First-principles data

Within DFT (LDA), Co (space group Fd-3m) is found to have a unit-cell volume (24 atoms) of 251.7 Å³.
Within WC, Au₃La (space group Fm-3m) is found to have a volume of the unit cell (Z = 4) of 347.5 Å³ and a volume per atom of 21.72 Å³.
Bi₈Sb₇PO₃₂ (space group P-1) was studied in DFT-r2SCAN, where its volume of the unit cell equals 612.5 Å³ and its number of formula units Z equals 1.
Within r2SCAN+D3(BJ), Sc2CF2 (space group R-3m) is found to have a volume of the unit cell (hexagonal axes) of 194.3 Å³ and a number of atoms in the cell of 15.
HgSnP₂Se₆ (space group P2₁) was studied in r2SCANh, where its unit cell volume equals 555.2 Å³ and its number of atoms in the cell equals 20.
Within MEAM (force field), CrCo₈ (space group I4/mmm) is found to have a volume of the conventional unit cell of 199.3 Å³ and a number of formula units Z of 2.
Mn₂IrCo₂PdGa₂ (space group Fmm2) was studied in MACE-MPA-0 (machine-learned potential), where its unit cell volume equals 856.0 Å³ and its number of atoms in the cell equals 64.
Within r2SCAN+rVV10, K2Pb2Te2S (space group C2/m) is found to have a cell volume V (Z = 2) of 515.6 Å³ and a volume per atom of 36.83 Å³.
Within DFT-HSE06, Hf₄Ta₂O₁₃ (space group P1) is found to have a cell volume V (38 atoms) of 397.9 Å³.
CoPd (space group P-6m2) was studied in AM05, where its volume of the unit cell (Z = 1) equals 25.40 Å³.
Within DFT-r2SCAN, CuSi₂ (space group C2/m) is found to have a unit cell volume of 1591 Å³ and a number of atoms in the cell of 96.
Hf₅AlC₂ (space group P-6m2) was studied in PET-OMat-S (machine-learned potential), where its cell volume equals 138.8 Å³ and its number of atoms in the cell equals 8.
Within GFN1-xTB (tight binding), 15R-SiC (space group R3m) is found to have a unit cell volume (hexagonal axes) of 352.6 Å³ and a number of formula units Z of 15.
Zr3Ni8Cu (space group R3m) was studied in DFT-r2SCAN, where its volume of the conventional unit cell (hexagonal axes) equals 470.9 Å³ and its number of atoms in the cell equals 36.
Within DFT-PBE, LiB₄Ge (space group Pmmm) is found to have a unit cell volume (6 atoms) of 57.33 Å³.
Cs2CaS2 (space group Ibam) was studied in PET-OMAD-S (machine-learned potential), where its volume of the conventional unit cell (20 atoms) equals 729.6 Å³.
Ba2CuFeO6 (space group P4/mmm) was studied in DFT-r2SCAN, where its volume of the unit cell equals 122.9 Å³ and its number of formula units Z equals 1.
Within DFT-PBEsol, TiV2B6 (space group R-3m) is found to have a unit cell volume (hexagonal axes, 27 atoms) of 213.0 Å³.
Within DFT-HSE06, Cu₂CdGeSeS₃ (space group Pmn2₁) is found to have a unit cell volume of 334.4 Å³, a number of formula units Z of 2 and a volume per atom of 20.90 Å³.
Within DFT (LDA), CaIn (space group Pm-3m) is found to have a volume of the unit cell (2 atoms) of 52.79 Å³.
Rb2CuPdCl5 (space group P4/mmm) was studied in DFT-r2SCAN, where its conventional cell volume (Z = 1) equals 230.7 Å³.
Within WC, KI₂ (space group R-3m) is found to have a conventional cell volume (hexagonal axes, Z = 6) of 953.7 Å³.
Within Stillinger-Weber (force field), ordered HgSe₀.₅Te₀.₅ (space group R3m) is found to have a conventional cell volume (hexagonal axes) of 740.1 Å³ and a number of atoms in the cell of 24.
Within AM05, fluorite-type lutetium dihydride (space group Fm-3m) is found to have a unit cell volume (12 atoms) of 122.6 Å³ and a volume per atom of 10.22 Å³.